* lanthanum nickel copper arsenide La₂NiCuAs₂ (P6̄m2): r2SCAN+rVV10 formation energy -1.13 eV/atom
* Fe12O13 (P1): r2SCAN+U formation energy -1.47 eV/atom
* Cs2KMoCl6 (Fm-3m): r2SCAN+U+rVV10 formation energy -1.96 eV/atom
* lanthanum aluminum silicide La₂AlSi (P2₁/m): r²SCAN formation energy -0.66 eV/atom